Calculated properties

Task: estimate the DFT-PBE result for trigonal LiCoPdF₆ (P3̄1c, trigonal).
Answer: volume of the conventional unit cell 206.5 Å³ and number of atoms in the cell 18